Simulation summary

Task: estimate the ensemble Monte Carlo (on r²SCAN's valleys corrected by HSE06, with an input set by hand) result for scheelite strontium tungstate (space group #88) (bands: hse06, direction: fastest, kelvin: 300, field: 300, length: 50, screening: 0.046) (remark: with an input chosen by hand).
Answer: electron peak velocity v_peak 0.44 10⁷ cm/s, applied field needed to bring electrons to 90% of their highest drift velocity 1500 kV/cm, electron velocity roll-off from the peak field Ep to 2E_p 3 %, electron drift velocity vd at E = 300 kV/cm 0.19 10⁷ cm/s, average electron energy at 300 kV/cm 0.051 eV and average electron transit velocity for the first 50 nm traveled in a 300 kV/cm field 0.187 10⁷ cm/s

Task: estimate the ensemble Monte Carlo (on r²SCAN's valleys corrected by HSE06, with an input set by hand) result for AsP (space group #156) (bands: hse06, direction: fastest, kelvin: 300, field: 100, length: 50, screening: 0.019) (remark: with an input chosen by hand, with couplings borrowed from higher states).
Answer: electron peak velocity v_peak 1.20 10⁷ cm/s, applied field needed to bring electrons to 90% of their highest drift velocity 41 kV/cm, electron velocity roll-off from the peak field Ep to 2E_p 9 %, electron drift velocity vd at E = 100 kV/cm 1.15 10⁷ cm/s, average electron energy at 100 kV/cm 0.295 eV and average electron transit velocity for the first 50 nm traveled in a 100 kV/cm field 1.64 10⁷ cm/s